Calculated properties

r2SCAN meta-GGA predicts that AlHf2Si2 (space group Immm) has a unit cell volume of 165.9 Å³, a number of formula units Z of 2 and a volume per atom of 16.59 Å³.
HSE06 hybrid DFT gives TaAlCa2O6 (space group Fm-3m) a unit cell volume (Z = 4) of 451.3 Å³ and a volume per atom of 11.28 Å³.
r2SCAN+SOC gives Zn2WHf5 (space group I4/mmm) a cell volume of 305.6 Å³, a number of formula units Z of 2 and a volume per atom of 19.10 Å³.
HSE06+D3 gives BiGaS (space group C2/m) a unit cell volume (12 atoms) of 333.8 Å³.
PET-MAD-S 1.6 (machine-learned potential) gives InScN2 (space group Pmm2) a volume of the unit cell of 143.3 Å³, a number of formula units Z of 3 and a volume per atom of 11.94 Å³.
r2SCAN+rVV10 gives GaCr3O8H4 (space group R3m) a volume of the conventional unit cell (hexagonal axes, 48 atoms) of 413.8 Å³.
r2SCAN+D3(BJ)-ATM predicts that LaS (space group I4/mmm) has a unit-cell volume of 100.9 Å³, a number of formula units Z of 2 and a volume per atom of 25.24 Å³.
HSE06 hybrid DFT gives MgKAs (space group P4/nmm) a volume of the conventional unit cell (Z = 2) of 161.3 Å³.
r2SCAN meta-GGA gives ZnCu7Ni4 (space group P-1) a volume of the unit cell of 133.9 Å³ and a number of formula units Z of 1.
r2SCAN meta-GGA predicts that Mo6YLa35O72 (space group P1) has a unit cell volume (Z = 1) of 1816 Å³.
PET-MAD-S 1.6 (machine-learned potential) gives In3GaAsSb3 (space group Pmm2) a volume of the conventional unit cell of 253.7 Å³, a number of atoms in the cell of 8 and a volume per atom of 31.71 Å³.
r2SCAN+U gives VCaSiO5 (space group C2/c) a cell volume V of 359.4 Å³ and a number of formula units Z of 4.
r2SCAN meta-GGA predicts that MnCaAs2 (space group Fmm2) has a volume of the unit cell of 679.0 Å³ and a number of atoms in the cell of 32.
r2SCAN meta-GGA predicts that Tm2ErNa3S6 (space group C2/m) has a volume of the conventional unit cell (24 atoms) of 527.0 Å³.
SevenNet-l3i5 (machine-learned potential) gives CuInSe2 (space group R-3m) a unit cell volume (hexagonal axes) of 248.3 Å³ and a number of atoms in the cell of 12.
PBE+U predicts that Mn2KF6 (space group Imma) has a volume of the unit cell (36 atoms) of 605.9 Å³.